| Formula | Symmetry | Functional | Result |
|---|---|---|---|
| orthorhombic CdMgTe2 | Pmn2_1 | HSE06 | cell volume V 276.1 Å³; number of formula units Z 2; volume per atom 34.52 Å³ |
| rhombohedral chromium trifluoride | R-3c | vdW-DF3-opt2 | cell volume V (hexagonal axes, 24 atoms) 277.0 Å³; volume per atom 11.54 Å³ |
| hexagonal Al3Zn3CuPd2 | P-62m | r2SCAN | cell volume V 127.4 Å³; number of atoms in the cell 9 |
| triclinic Al3AgCu3 | P1 | PET-MAD-S 1.6 (machine-learned potential) | cell volume V 96.76 Å³; number of formula units Z 1 |
| cubic NiW | Pm-3m | r2SCAN | cell volume V 26.39 Å³; number of formula units Z 1; volume per atom 13.20 Å³ |
| KNS3 | R3m | PET-OMat-S (machine-learned potential) | cell volume V (hexagonal axes, Z = 3) 388.8 Å³ |
| tetragonal HfCs2Cl5I | I4mm | HSE06 | cell volume V (Z = 2) 656.3 Å³ |
| Sr2AlUO6 | Fm-3m | r2SCAN+U | cell volume V (Z = 4) 528.0 Å³ |
| orthorhombic MnErSi2 | Immm | PBE | cell volume V 765.1 Å³; number of atoms in the cell 48; volume per atom 15.94 Å³ |
| tetragonal LaAs2O4Br | P4/mmm | vdW-DF-cx | cell volume V (8 atoms) 124.6 Å³; volume per atom 15.58 Å³ |
| monoclinic CdZn3Mg2O6 | Cm | PBE | cell volume V 317.4 Å³; number of formula units Z 2 |
| ordered Hf0.5Zr0.5O2 | P-4m2 | PBE | cell volume V (6 atoms) 68.31 Å³ |
| TiCuGe | P4/nmm | r2SCAN | cell volume V 86.70 Å³; number of atoms in the cell 6 |
| SnPb2O4 | P1 | r2SCAN+rVV10 | cell volume V (14 atoms) 246.3 Å³ |
| tetragonal InAuO2 | P4/mmm | r2SCAN+D3(BJ) | cell volume V (Z = 1) 58.62 Å³ |
| β-Mg3As2 | P-3m1 | PET-MAD-S 1.6 (machine-learned potential) | cell volume V (Z = 1) 105.8 Å³; volume per atom 21.15 Å³ |
| LaTaO4 | C2/c | r2SCAN | cell volume V (24 atoms) 331.7 Å³; volume per atom 13.82 Å³ |
| orthorhombic AgAuHf2 | Pmma | PET-OMAD-S (machine-learned potential) | cell volume V (8 atoms) 150.4 Å³ |
| orthorhombic MoNb2K2O6 | Amm2 | r2SCAN | cell volume V 291.7 Å³; number of formula units Z 2 |
| Zn4GaAl7 | P-3m1 | r2SCAN | cell volume V 186.8 Å³; number of formula units Z 1 |
| La4Ru2Cl | R-3m | r2SCAN+rVV10 | cell volume V (hexagonal axes, Z = 3) 613.4 Å³; volume per atom 29.21 Å³ |
| tetragonal Ga2PdLaSi | I4mm | r2SCAN | cell volume V 194.4 Å³; number of formula units Z 2 |
| Sr2AuZn4Si3 | P-4m2 | r2SCAN | cell volume V (Z = 1) 193.4 Å³; volume per atom 19.34 Å³ |
| ZnBeTe2 | Pna21 | r2SCAN+rVV10 | cell volume V 401.3 Å³; number of atoms in the cell 16; volume per atom 25.08 Å³ |
| orthorhombic Zn2HgSSe2 | Imm2 | r2SCAN+D4+SOC | cell volume V 280.1 Å³; number of atoms in the cell 12; volume per atom 23.35 Å³ |
| orthorhombic HgZn3La2Mg4 | Amm2 | PET-OMat-S (machine-learned potential) | cell volume V (20 atoms) 476.6 Å³; volume per atom 23.83 Å³ |
| hexagonal B3N2Sb | P-6m2 | LDA | cell volume V (Z = 2) 160.3 Å³; volume per atom 13.36 Å³ |
| orthorhombic Ti9ZrGe6 | Amm2 | MACE-MPA-0 (machine-learned potential) | cell volume V 531.1 Å³; number of formula units Z 2 |
| Fe7Co5NiPt | Amm2 | EAM (force field) | cell volume V (28 atoms) 320.3 Å³ |
| tetragonal Pt3BaSi | P4/nmm | r2SCAN+rVV10 | cell volume V 195.3 Å³; number of atoms in the cell 10 |
| monoclinic Hf5CaN6 | C2/m | r2SCAN | cell volume V (24 atoms) 285.1 Å³; volume per atom 11.88 Å³ |
| rhombohedral ZnK4As2 | R-3m | PBEsol | cell volume V (hexagonal axes) 748.5 Å³; number of formula units Z 3 |